[r2SCAN] Cr2NiRh2 (C2/m): energy above hull = 87 meV/atom, cohesive energy = 4.53 eV/atom, states at Fermi level = 0.66 per eV per atom, unenhanced Sommerfeld coefficient = 7.75 mJ/(mol K²), density = 9.47 g/cm³
[r2SCAN] Sc2V4Ga3N3 (C2/c): energy above hull = 25 meV/atom, cohesive energy = 5.24 eV/atom, states at Fermi level = 0.44 per eV per atom, unenhanced Sommerfeld coefficient = 12.4 mJ/(mol K²), density = 5.93 g/cm³
[r2SCAN] Zr8Rh3Cu (P4/mmm): energy above hull = 13 meV/atom, cohesive energy = 5.95 eV/atom, states at Fermi level = 0.67 per eV per atom, unenhanced Sommerfeld coefficient = 19.0 mJ/(mol K²), density = 7.88 g/cm³
[r2SCAN] ScNiGa (C2/m): energy above hull = 54 meV/atom, cohesive energy = 4.47 eV/atom, states at Fermi level = 0.61 per eV per atom, unenhanced Sommerfeld coefficient = 4.29 mJ/(mol K²), density = 6.12 g/cm³
[r2SCAN] Zr4AuZn5 (C2/m): energy above hull = 76 meV/atom, cohesive energy = 3.69 eV/atom, states at Fermi level = 0.56 per eV per atom, unenhanced Sommerfeld coefficient = 13.1 mJ/(mol K²), density = 8.25 g/cm³, formation energy with spin-orbit coupling = -0.340 eV/atom
[r2SCAN+rVV10] AsLa4SbTe2 (P2/m): energy above hull = 11 meV/atom, cohesive energy = 5.28 eV/atom, states at Fermi level = 0.44 per eV per atom, unenhanced Sommerfeld coefficient = 8.40 mJ/(mol K²), density = 6.34 g/cm³, formation energy with spin-orbit coupling = -1.802 eV/atom
[r2SCAN] AgGe2Rh5Y2 (P4/mbm): energy above hull = 67 meV/atom, cohesive energy = 5.31 eV/atom, states at Fermi level = 0.42 per eV per atom, unenhanced Sommerfeld coefficient = 9.9 mJ/(mol K²), density = 9.30 g/cm³
[r2SCAN+rVV10] AuGaSr4 (P4/mmm): energy above hull = 43 meV/atom, cohesive energy = 2.85 eV/atom, states at Fermi level = 0.59 per eV per atom, unenhanced Sommerfeld coefficient = 8.34 mJ/(mol K²), density = 4.74 g/cm³, formation energy with spin-orbit coupling = -0.413 eV/atom